According to r2SCAN+rVV10, Cs<sub>2</sub>S<sub>2</sub> (space group No. 71) has a volume of the unit cell (Z = 2) of 331.7 Å³.
At the r2SCAN+rVV10 level, UO<sub>3</sub> (space group No. 63) shows a unit cell volume (16 atoms) of 229.0 Å³.
At the r2SCAN level, Li<sub>3</sub>Ce<sub>3</sub>RuSi<sub>2</sub> (space group No. 38) shows a unit cell volume of 394.0 Å³ and a number of formula units Z of 2.
According to PET-OMat-S (machine-learned potential), NbV<sub>2</sub>C (space group No. 63) has a unit cell volume of 192.6 Å³, a number of formula units Z of 4 and a volume per atom of 12.03 Å³.
According to PBE+U, Ni<sub>3</sub>SiO<sub>5</sub> (space group No. 129) has a volume of the conventional unit cell of 189.4 Å³ and a number of formula units Z of 2.
At the PBEsol level, LuPt<sub>2</sub>Si (space group No. 62) shows a cell volume (16 atoms) of 264.6 Å³ and a volume per atom of 16.54 Å³.
According to r2SCAN, Cd<sub>5</sub>Zn<sub>2</sub>Se<sub>2</sub>Te<sub>5</sub> (space group No. 160) has a volume of the conventional unit cell (hexagonal axes) of 1323 Å³ and a number of atoms in the cell of 42.
According to HSE06, SrPbW<sub>2</sub>Se<sub>8</sub> (space group No. 82) has a cell volume V (Z = 2) of 718.2 Å³ and a volume per atom of 29.93 Å³.
At the HSE06 level, InAl2AsP2 (space group P3m1) shows a unit-cell volume of 137.8 Å³ and a number of atoms in the cell of 6.
According to r2SCAN, BaSrMo2O8 (space group Pm) has a unit cell volume of 196.3 Å³ and a number of formula units Z of 1.
According to PBEsol, Zr<sub>2</sub>Mo<sub>2</sub>C<sub>3</sub> (space group No. 160) has a cell volume (hexagonal axes) of 263.5 Å³ and a number of atoms in the cell of 21.
According to AM05, B2 CoAl (space group Pm-3m) has a unit cell volume (2 atoms) of 22.48 Å³ and a volume per atom of 11.24 Å³.